[HSE06+D3] PdSiTe₂ (I4̄2d, no. 122): formation energy = -0.06 eV per atom
[r²SCAN+U] CeHfF₇ (P2₁, no. 4): formation energy = -4.24 eV per atom